crystal  symmetry  functional  result
cubic Laves phase ZrCo2  -  PBE  unit cell volume 327.6 Å³; number of formula units Z 8
InGeS3  P-31m, #162  r2SCAN+rVV10  unit cell volume 228.6 Å³; number of atoms in the cell 10
YInCu2O4  P2/m, #10  r2SCAN  cell volume 116.7 Å³; number of formula units Z 1; volume per atom 14.59 Å³
Be(HCO3)(OH)  P21, #4  HSE06  volume of the conventional unit cell (Z = 2) 145.4 Å³; volume per atom 9.090 Å³